Calculated properties

At the vdW-DF3-opt2 level, indium monoselenide (InSe) (#12) shows a cell volume V of 697.4 Å³, a number of atoms in the cell of 24 and a volume per atom of 29.06 Å³.